Simulation summary

## Sr3Ag4Au4 in Immm, orthorhombic
DFT (r2SCAN) results
Sr 4d PDOS at EF (states/eV/Sr atom): 0.41
Ag 4d PDOS at EF (states/eV/Ag atom): 0.036
Au 5d PDOS at EF (states/eV/Au atom): 0.046

## Ti4NbNi3Ge4 in Pm, monoclinic, point defect Au_Ni (3-fold site), 1 out of 6
DFT (PBEsol) results
energy of substitution: 0.55 eV

## Ac5Pd2O12 in C2/m, monoclinic
DFT (r2SCAN) results
total spin moment (SOC included): 0.85 μB per formula unit

## alpha-SnS in Pnma, orthorhombic, point defect P_S
r2SCAN+rVV10 with HSE06 band edges results
acceptor level (0/-) above Ev: 0.01 eV
acceptor level (0/-) below Ec: 1.17 eV

## VZnAlGa in I-4m2, 3 + 3 superlattice
MS-PBEl results
remark: doubtful: it includes the strain energy of another functional's geometry
ΔHf: -0.18 eV per atom

## La3Fe2O7 in I4/mmm
MACE-MPA-0 (machine-learned potential) results
bulk modulus: 137 GPa

## NbRu5NiAl5 in I-4m2, neutral Al vacancy (site 3 of 3), 24-atom cell, from the pure elements
DFT (PBEsol) results
formation energy E_f: 4.22 eV

## EuCo3O6 in C2/m, monoclinic
r2SCAN+U results
O 2p electron count per atom (filled states): 4.9
occupied O 2p band center relative to the Fermi level: -3.45 eV